DFT results

monoclinic Ag6ZnIn3 (P21/m, No. 11) by DFT (r2SCAN) → Ag 4d contribution to N(E_F) in states per eV per Ag atom 0.044, Zn 3d contribution to N(E_F) in states per eV per Zn atom 0.005, In 5s contribution to N(E_F) in states per eV per In atom 0.10, In 5p contribution to N(E_F) in states per eV per In atom 0.40
hexagonal Mg7Al (P-6m2, No. 187) by DFT (r2SCAN) → Al 3p contribution to N(E_F) in states per eV per Al atom 0.49